First-principles data

La4Ir3Ge (Pmm2), at 6 GPa by DFT (r2SCAN) => average DOS within approximately ±0.2 eV of the Fermi level 0.499 states/eV per atom
hexagonal Sr2Pd6As3 (P-62m) by DFT (r2SCAN) => imaginary part of the interband dielectric function at 0.5 eV 39, imaginary part of the interband dielectric function at 0.75 eV 39, imaginary part of the interband dielectric function at 1 eV 25, imaginary part of the interband dielectric function at 1.25 eV 29, imaginary part of the interband dielectric function at 1.5 eV 22, imaginary part of the interband dielectric function at 2 eV 19
hexagonal EuIn2 (P63/mmc) by DFT (r2SCAN) => volume scaling exponent of the magnetic moment -0.02, bulk modulus (K) 42.8 GPa
rhombohedral UZrN2 (R-3m) by DFT (r2SCAN) => total magnetic moment per atom 0.53 μB per atom
KNa2IrBr6 (R3) by r2SCAN+rVV10 => m_e* 5.40 m0
orthorhombic ScInN2 (Pmmn) by PET-OMAD-S (machine-learned potential) (remark: without LO-TO splitting) => top zone-centre optical mode 564 cm⁻¹
hexagonal Y3IrPt2In3 (P-62m) by DFT (r2SCAN) => Fermi-level DOS projected onto Y 4d orbitals (per eV per Y atom) 0.99, Fermi-level DOS projected onto Ir 5d orbitals (per eV per Ir atom) 0.48, Fermi-level DOS projected onto Pt 5d orbitals (per eV per Pt atom) 0.19, Fermi-level DOS projected onto In 5s orbitals (per eV per In atom) 0.034, Fermi-level DOS projected onto In 5p orbitals (per eV per In atom) 0.63
InAlSb2 (P-4m2) by DFT (r2SCAN) => lowest ω_opt(Γ) (< 0 if imaginary) 39.46 cm⁻¹
pyrochlore-type Sc2Si2O7, self-localized electron by DFT (r2SCAN) => trapping energy 0.60 eV, level depth from the CBM (E_CBM − E) 1.41 eV, energy cost of the lattice distortion 0.81 eV
Na3Sc3GeO8 (R-3m) by r2SCAN shifted to the HSE06 gap => index of refraction at 589 nm for light polarized perpendicular to the c-axis 1.89, refractive index along the c axis at 589 nm 1.75
hexagonal BaSr2Ga2Al3 (P63/mmc) by DFT (r2SCAN) => unscreened plasma energy of the conduction electrons 2.73 eV, minimum Drude plasma frequency over polarization directions 2.11 eV, energy of the lowest-lying plasmon 11.19 eV, absorptance averaged over the solar spectrum in the opaque limit 45 %, daylight transmittance of a 10 nm film 23 %, energy width ΔE of the hyperbolic window 0.00 eV
rhombohedral Rb3Au3Sb2 (R-3m), negative charge carriers (e⁻) by HSE06 with spin–orbit coupling => peak thermoelectric power factor per relaxation time at room temperature for a thermopower magnitude of 100 μV/K or more 3.4 ×10¹⁰ W/(m K² s), peak thermoelectric power factor per relaxation time at 600 K for a thermopower magnitude of 100 μV/K or more 31 ×10¹⁰ W/(m K² s)
monoclinic Na4CuAgP2 (C2/m) by DFT (r2SCAN) => ⟨V_Bader⟩(Na) 10.1 Å³, ⟨V_Bader⟩(Cu) 21.2 Å³, ⟨V_Bader⟩(Ag) 28.1 Å³, ⟨V_Bader⟩(P) 36.8 Å³
monoclinic (H3O)Nd(SO4)2 (P21/c) by r2SCAN+rVV10 => m_e* 5.00 m0
rhombohedral KB2BiO6 (R-3) by HSE06+BSE => exciton binding energy (lowest direct state) 1.414 eV, energy of the lowest optically active exciton 2.515 eV
tetragonal Ti2Pd5Cu (I4/mmm) by DFT (r2SCAN) => imaginary part of the interband dielectric function at 0.5 eV 29, imaginary part of the interband dielectric function at 0.75 eV 23, imaginary part of the interband dielectric function at 1 eV 26, imaginary part of the interband dielectric function at 1.25 eV 32, imaginary part of the interband dielectric function at 1.5 eV 42, imaginary part of the interband dielectric function at 2 eV 45